First-principles data

Q: What does PBEsol give for VFe8 (space group I4/mmm) (remark: doubtful)?
A: The total spin moment per formula unit is 15.79 μB.

Q: What does r2SCAN give for IrBeGe (space group Pnma)?
A: The magnetic moment is 0.00 μB/formula unit.

Q: What does r2SCAN give for BC<sub>2</sub>NaO<sub>6</sub> (space group C2, #5)?
A: The net moment per formula unit is 0.00 μB.

Task: estimate the vdW-DF-cx result for Se<sub>4</sub>Ta<sub>3</sub>Te<sub>2</sub> (space group C2/m, #12).
Answer: magnetic moment 0.00 μB/formula unit

Task: estimate the r2SCAN+rVV10 result for Al<sub>3</sub>Sb<sub>3</sub>Te<sub>2</sub>Zn<sub>2</sub> (space group Cmc2<sub>1</sub>, #36).
Answer: total spin moment 0.00 μB per formula unit

Task: estimate the r2SCAN result for KTcO(AsO4) (space group C2/c).
Answer: net moment per formula unit 2.20 μB

Task: estimate the r2SCAN+rVV10 result for Li5Ga4 (space group P-3m1).
Answer: magnetic moment per formula unit 0.00 μB

Q: What does r2SCAN give for MoAu8 (space group I4/mmm) (remark: another spin order may be lower)?
A: The magnetic moment per formula unit is 3.24 μB.